RbAuS in No. 63
functional: r2SCAN+rVV10
volume of the unit cell (12 atoms): 345.7 Å³

BiSbCl in No. 8
functional: DFT (LDA)
unit cell volume: 709.4 Å³
number of formula units Z: 8
volume per atom: 29.56 Å³